formula, symmetry, case, functional, remark, result
Pm-3m barium zirconate (100)/P4_2/mnm magnesium tantalate (100) heterointerface, -, -, r2SCAN+rVV10 with HSE06 band edges, -, valence offset (film less substrate) 0.569 eV; conduction offset (film less substrate) 0.804 eV
I-42d zinc tin antimonide (110) with a P2_1/c arsenic triselenide (010) overlayer, -, -, r2SCAN+rVV10, -, work of separation 0.41 J/m²; shortest distance across 2.62 Å; interface dipole 0.21 eV
In2SiS, R-3m, -, DFT (PBEsol), -, lowest optical phonon at the zone centre (negative if imaginary) 88.18 cm⁻¹
InRb3Sb2, "Ibam, No. 72", -, r2SCAN+rVV10, -, formation energy -0.56 eV per atom
hexagonal Ge2Sb2Te5, P-3m1, -, r2SCAN+rVV10, -, interband ε2 (0.5 eV) 23; interband ε2 (0.75 eV) 26; interband ε2 (1 eV) 36; interband ε2 (1.25 eV) 53; interband ε2 (1.5 eV) 54; interband ε2 (2 eV) 50
In3Ti4B2, "Cmmm, No. 65", -, DFT (r2SCAN), -, computed band gap 0.00 eV
Al9Mn3Ca, "C2/m, No. 12", (001) surface plane, DFT (r2SCAN), -, surface energy 1.39 J/m²
PdIr2ScB, "P4/mmm, No. 123", -, DFT (r2SCAN), -, interband ε2 (0.5 eV) 24; interband ε2 (0.75 eV) 28; interband ε2 (1 eV) 35; interband ε2 (1.25 eV) 25; interband ε2 (1.5 eV) 21; interband ε2 (2 eV) 30
wurtzite GaN, P63mc, "+2.4% uniaxial strain along [1-100], other dimensions held", DFT (r2SCAN), -, mean distance to the nearest neighbour 1.964 Å; shortest distance from Ga to its first shell of neighbours 1.964 Å; longest distance from Ga to its first shell of neighbours 1.973 Å
ZrSbP3O12, "R3c, No. 161", -, DFT (r2SCAN), -, distance to the next valence band 0.00 eV
C13H10ClI2N, "C2/c, No. 15", -, r2SCAN+rVV10, -, mean Bader basin volume (C) 10.5 Å³; mean Bader basin volume (H) 6.1 Å³; mean Bader basin volume (N) 13.5 Å³; mean Bader basin volume (I) 46.8 Å³; mean Bader basin volume (Cl) 32.0 Å³
LiMnSb, P4/nmm, -, r2SCANh, -, largest atomic moment 4.26 μB; magnetisation 0.00 T
C6H8CoO4, C2/c, "neutral O vacancy, site 8f at 0.1 0.07 0.97, O-rich", r2SCAN+rVV10, -, unrelaxed formation energy 5.29 eV; change of net moment 0.0 μB
MoGd2O6, "C2/c, No. 15", "(010) surface plane, terminated by 2 O, with 2 O, 2 O and 3 Gd beneath", DFT (r2SCAN), -, outer atoms move out from slab middle (O) -0.18 Å
rock-salt ZrC, Fm-3m, dilute Al solute, DFT (r2SCAN), it replaces Zr, heat of solution at saturation 2.72 eV; change of volume -4.7 Å³ per solute atom
AlCo2Sc, "Fm-3m, No. 225", -, hybrid DFT (HSE06), -, computed band gap 0.00 eV
6H-ZnS, -, "copper on the zinc site, on the 2b lattice site, (x, y, z) = (1/3, 2/3, 0.83)", r2SCAN with HSE06 band edges, further charges may be stable, emission width at 300 K (electron capture at charge 0) 0.27 eV
Hf4SiN3, P63/mmc, -, DFT (r2SCAN), -, states at Fermi level with spin-orbit coupling 0.34 per eV per atom; cohesive energy with spin-orbit coupling 6.91 eV/atom
tellurantimony (Sb2Te3), -, "tungsten at an interstitial site, growth conditions most conducive to defect formation", r2SCAN+rVV10 with HSE06 band edges, further charges may be stable, formation energy with Fermi level at valence band top (charge +4) 2.93 eV; formation energy with Fermi level at valence band top (charge +3) 2.81 eV; formation energy with Fermi level at valence band top (charge +2) 2.63 eV
NiY8Te4Se3, "R-3m, No. 166", -, r2SCAN+rVV10, -, "electrons per atom (filled shells, Te 5p) 4.6; band centre from the Fermi level (filled shells, Te 5p) -4.05 eV; electrons per atom (filled shells, Se 4p) 4.6; band centre from the Fermi level (filled shells, Se 4p) -5.01 eV"
Ag2CaSiSSe3, Cm, -, BEEF-vdW, -, volume 26.9 Å³ per atom
FeSeCl7, "P1, No. 1", -, r2SCAN+U+rVV10, -, shear modulus 8 GPa; Young's modulus 19 GPa
NpPt3Rb2S6, "Fmmm, No. 69", -, r2SCAN+rVV10, -, hole mass (along c) 3.0 m_e; hole mass (along a) 3.4 m_e; hole mass (along b) 32 m_e
Ti6ON2, "Pnnm, No. 58", -, DFT (r2SCAN), -, computed band gap 0.00 eV
stillwellite-type BaBPO5, -, -, hybrid DFT (HSE06), -, electronic permittivity 2.69; refractive index 1.64; birefringence 0.031; reflectance below the gap 0.059; electronic polarisability 8.86 Å³ per formula unit
P6_3/mmc tungsten diboride (10-12) contact to Fm-3m strontium sulfide (100), -, -, r2SCAN+rVV10 with HSE06 band edges, this method failed a lab check: a barrier's change between two metals on one substrate, electron barrier 1.61 eV; hole barrier 1.80 eV
NiW3Ta2, "C2, No. 5", under 8 GPa pressure, EAM (force field), doubtful: it relaxed to a cell whose proportions differ from the given one's by over 8%, volume 15.3 Å³ per atom
SbS, C2/c, -, "r2SCAN+rVV10, from the elastic constants", -, longitudinal sound speed of a polycrystal 2.15 km/s; shear sound speed of a polycrystal 1.15 km/s; Debye temperature from the elastic constants 120 K
La3RhAg, P-1, -, DFT (r2SCAN), -, field gradient Vzz (Rh) 12.2 ×10²¹ V/m²; field gradient's asymmetry (Rh) 0.93; field gradient Vzz (Ag) 3.84 ×10²¹ V/m²; field gradient's asymmetry (Ag) 0.67
AlGaNbTi, "Pmmm, No. 47", (100) in-plane biaxial strain of -2%, vdW-DF3-opt2, -, volume 15.7 Å³ per atom
Ba2LaPd4Sn3, P-4m2, -, DFT (r2SCAN), -, resistivity times mean free path along worst axis 106 ×10⁻¹⁶ Ω m²
Ca6N3I2Cl, "P-3m1, No. 164", -, hybrid DFT (HSE06), -, computed band gap 3.35 eV